r²SCAN predicts that indium orthovanadate-V has an E_f of -2.22 eV/atom.

r²SCAN gives hexagonal Co6GeNb4Si (P-6m2) (superlattice with 2/2 periodicity) an E_f of -0.30 eV/atom.

GGA-PBEsol predicts that BaPdInAl2 (I4mm) has an E_f of -0.51 eV/atom.

DFT-LDA predicts that tetragonal AgPdPtSi (P4mm) has an E_f of -0.41 eV/atom.